DFT results

Task: estimate the PET-OMAD-S (machine-learned potential) result for B2 ScPd.
Answer: polycrystalline shear modulus in the Voigt-Reuss-Hill approximation 36.48 GPa, polycrystalline Young's modulus (Hill) 98.80 GPa, elastic stiffness constant C11 146.0 GPa, elastic stiffness constant C12 96.53 GPa, elastic stiffness constant C44 47.34 GPa and highest phonon frequency at q = 0 for the cell used in the calculation 244.4 cm⁻¹